HSE06 hybrid DFT run on HfSiO4 (I41/amd), Al on Si's site next to P on Si's site (remark: Al_Si–P_Si(-4) has rearranged away from the named sites; some electrons of Al_Si–P_Si(-4) may be the host's own) finished: metastable (4−/3−) defect level above the top of the valence band = 6.03 eV, metastable (4−/3−) defect level below the bottom of the conduction band = 1.21 eV
r2SCAN+rVV10 run on C3H8CuN2O4 (P2_1/c) finished: effective electron mass at 7° to the a direction = 28 mₑ
r2SCAN+rVV10 run on C20H16Br2CuN8S2 (P-1) finished: magnetization M = 0.0 μB per atom
r2SCAN meta-GGA run on double perovskite Sr2InNbO6 (010) surface (P2_1/c), outermost layer O, subsurface O finished: ESS − EV (filled surface states) = 0.61 eV, lowest empty surface level below the bottom of the conduction band = 1.10 eV, isotropic surface stress f (tensile positive) = -0.2 N/m